{"compound": "orthorhombic Mg₂Ca₂AsS₂Cl", "space_group": "Imm2", "method": "PET-MAD-S 1.6 (machine-learned potential)", "volume of the unit cell (16 atoms) [Å³]": 349.5}
{"compound": "tetragonal In₃Ru", "space_group": "P4₂/mnm", "method": "MACE-MPA-0 (machine-learned potential)", "unit-cell volume (16 atoms) [Å³]": 364.2, "volume per atom [Å³]": 22.76}
{"compound": "monoclinic BiTaAs₂O₁₀", "space_group": "Pm", "method": "MACE-MPA-0 (machine-learned potential)", "volume of the unit cell (Z = 1) [Å³]": 190.6}
{"compound": "beta-gallium(III) selenide", "space_group": "Cc", "method": "OFR2", "cell volume V [Å³]": 485.1, "number of formula units Z": 4}
{"compound": "monoclinic AlGa₂Y₂BAs₆", "space_group": "C2", "method": "LDA", "unit-cell volume [Å³]": 562.0, "number of formula units Z": 2}
{"compound": "trigonal Sb₃GaN₄", "space_group": "P3m1", "method": "N12", "unit cell volume (8 atoms) [Å³]": 119.9}
{"compound": "tetragonal In₂Ba₃O₆", "space_group": "I4/mmm", "method": "HSE06", "unit cell volume [Å³]": 380.4, "number of formula units Z": 2}
{"compound": "monoclinic Lu₂SrF₈", "space_group": "C2/m", "method": "PBEsol", "unit cell volume [Å³]": 278.6, "number of formula units Z": 2}
{"compound": "cubic silica (SiO₂)", "space_group": "Fd-3m", "method": "PBE", "unit-cell volume (Z = 8) [Å³]": 415.4, "volume per atom [Å³]": 17.31}
{"compound": "spinel silicon nitride", "method": "WC", "unit cell volume (Z = 8) [Å³]": 469.2}
{"compound": "monoclinic AuMnSi₂", "space_group": "C2/m", "method": "r2SCAN", "cell volume V [Å³]": 1296, "number of formula units Z": 24}
{"compound": "thortveitite-type indium disilicate", "method": "MS1", "cell volume (Z = 2) [Å³]": 267.1}
{"compound": "Mn2C", "space_group": "P63/mmc", "method": "vdW-DF-C09", "volume of the conventional unit cell (6 atoms) [Å³]": 52.07}
{"compound": "orthorhombic WLaO₄", "space_group": "Cmmm", "method": "MACE-MPA-0 (machine-learned potential)", "unit cell volume (12 atoms) [Å³]": 180.5}
{"compound": "La15Y4In", "space_group": "P4/mmm", "method": "r2SCAN", "cell volume V [Å³]": 723.8, "number of atoms in the cell": 20, "volume per atom [Å³]": 36.19}
{"compound": "trigonal Sn₂Li₂CaSr", "space_group": "P-3m1", "method": "PBEsol", "cell volume [Å³]": 156.6, "number of formula units Z": 1}
{"compound": "delta-hafnium nitride", "method": "AM05", "volume of the unit cell [Å³]": 91.04, "number of formula units Z": 4}
{"compound": "Ba2Cu2S3", "space_group": "C2/m", "method": "HSE06", "unit cell volume [Å³]": 366.4, "number of atoms in the cell": 14}
{"compound": "monoclinic Ba₂S₅O", "space_group": "C2", "method": "r2SCAN", "remark": "doubtful: it relaxed to a cell whose proportions differ from the given one's by over 8%", "cell volume V (16 atoms) [Å³]": 447.1, "volume per atom [Å³]": 27.94}
{"compound": "Re2C", "space_group": "P63/mmc", "method": "r2SCAN", "unit cell volume (Z = 2) [Å³]": 69.06}
{"compound": "phenacite-type germanium nitride", "method": "PBEsol", "volume of the conventional unit cell (14 atoms) [Å³]": 173.0, "volume per atom [Å³]": 12.36}
{"compound": "CsTl2NpBr8", "space_group": "P2/m", "method": "r²SCAN+rVV10", "unit cell volume [Å³]": 438.8, "number of formula units Z": 1}
{"compound": "KCu2TaSe4", "space_group": "Ama2", "method": "r2SCAN", "unit cell volume [Å³]": 840.3, "number of atoms in the cell": 32}
{"compound": "CuPt-ordered Ga₀.₅Al₀.₅As", "method": "PBE", "conventional cell volume (hexagonal axes) [Å³]": 284.0, "number of atoms in the cell": 12}